First-principles data

Formula; Symmetry; System; Functional; Remark; Result
CuIn2SeS3; #1; -; DFT-r2SCAN; -; "electron occupation of the 3d subshell per copper atom 9.5; Cu 3d-band center vs. E_F (occupied states) -2.23 eV; electron occupation of the 5s subshell per indium atom 1.0; In 5s-band center vs. E_F (occupied states) -6.23 eV; electron occupation of the 5p subshell per indium atom 1.5; electron occupation of the 4p subshell per selenium atom 4.5"
Sc5Pd9Si7; #174; -; DFT-r2SCAN; -; "R(450 nm) 46 %; R(550 nm) 52 %; R(633 nm) 55 %; R(650 nm) 55 %"
KNaCu2Se2; #164; -; r2SCAN shifted to the HSE06 gap; -; "n(0) 2.49; electronic part of the relative permittivity (ε_el) 6.19; optical constant n at 589 nm 2.61; Δn(λ → ∞) 0.572; birefringence value (Δn) at λ = 589 nm 0.606; E_onset (direct absorption, α = 1/μm) 1.26 eV"
Co7O2(AsO6)(AsO4); #74; -; r2SCAN+U; -; "average vibrational frequency of the cobalt atoms 208 cm⁻¹; average vibrational frequency of the arsenic atoms 318 cm⁻¹; average vibrational frequency of the oxygen atoms 459 cm⁻¹"
Hg3Zn5FeSe9; #157; middle dopant–dopant configuration; MS-PBEl; doubtful: it includes the strain energy of another functional's geometry; defect pairing energy (negative when pairing is favourable) 0.065 eV
Ba2PbCeO6; R-3; -; DFT-r2SCAN; -; volume 16 Å3/atom
SrCuBiAs; #129; -; r2SCAN+rVV10; -; "interband contribution to ε_2 at 3 eV 6.4; interband contribution to ε_2 at 5 eV 8.6"
Ag4CdGe2S7; Cc; electrons; HSE06+SOC; -; "thermoelectric power at 900 K and a carrier density of 1e+18 cm⁻³ -435 μV K⁻¹; thermoelectric power at 900 K and a carrier density of 1e+19 cm⁻³ -243 μV K⁻¹; thermoelectric power at 900 K and a carrier density of 1e+20 cm⁻³ -89 μV K⁻¹"
InBF4; #31; hole transport; HSE06+SOC; -; "thermoelectric power at 600 K and a carrier density of 1e+18 cm⁻³ 819 μV K⁻¹; thermoelectric power at 600 K and a carrier density of 1e+19 cm⁻³ 620 μV K⁻¹; thermoelectric power at 600 K and a carrier density of 1e+20 cm⁻³ 422 μV K⁻¹; thermoelectric power at 600 K and a carrier density of 1e+21 cm⁻³ 224 μV K⁻¹"
Ru2Zn3Sn2; Pnma; -; DFT-r2SCAN; -; "Ru 4d partial density of states at the Fermi level per eV per Ru atom 0.52; Zn 3d partial density of states at the Fermi level per eV per Zn atom 0.012; Sn 5s partial density of states at the Fermi level per eV per Sn atom 0.015; Sn 5p partial density of states at the Fermi level per eV per Sn atom 0.22"
Nb2MnAl3; #194; -; r2SCAN+SOC; -; "magnetocrystalline anisotropy coefficient -1.52 MJ/m³; magnetic anisotropy energy (MAE) -0.89 meV per magnetic atom"
Y4Ti3GeO14; #166; F at the O position, Wyckoff site 18h, x = 0.14, y = 0.86, z = 0.69; r2SCAN with HSE06 band edges; further charges may be stable; "no. of unpaired e⁻ (charge +1) 0.00; no. of unpaired e⁻ (charge 0) 1"